Simulation summary

Calculations on Ta7Ir6B8 (P6/m) with DFT (r2SCAN) yield a PDOS(E_F) of tantalum 5d orbitals per eV per atom of Ta of 0.47, a PDOS(E_F) of iridium 5d orbitals per eV per atom of Ir of 0.44 and a PDOS(E_F) of boron 2p orbitals per eV per atom of B of 0.092.

Calculations on Cu3Ag4 (I4mm) with DFT (r2SCAN) yield a reflectance at 450 nm of 60 %, a reflectance at 550 nm of 75 %, a reflectance at 633 nm of 89 % and a reflectance at 650 nm of 91 %.

Calculations on CaF2 (C2/m) with DFT (r2SCAN) yield a mass density of 2.60 g/cm^3, an energy relative to the most stable decomposition products of 97 meV atom⁻¹ and an E_coh of 5.43 eV/atom. In the lab, CaF2 (Fm-3m) shows a cohesive energy of 370 kcal/mol, or 5.35 eV per atom. In the lab, CaF2 (fluorite, Fm-3m) shows a density of 3.2 g/cm³.

With r²SCAN+rVV10, we obtain for TaN(10-10) [P-6m2] on a ZrO2(110) [Fm-3m] substrate, coincidence cell 2 (remark: this method failed a lab check: work of separation) a work of separation (WoS) of 1.29 J/m².

With r²SCAN+rVV10, we obtain for CoInTiS3 (P21/m) a specific heat at constant volume at 298 K of 0.428 J/g·K.

Calculations on lacunar spinel GaNb4S8 with r²SCAN+rVV10 yield a net magnetization of 0.00 μB/atom.

With r²SCAN+rVV10, we obtain for RbCd4As3 (R-3m) a density of electronic states at ε_F of 0.012 per eV per atom.

With PET-OMat-S (machine-learned potential), we obtain for LiRuPdIn (F-43m) a lowest optical-branch frequency at the BZ center (negative for an imaginary mode) of 137.6 cm⁻¹.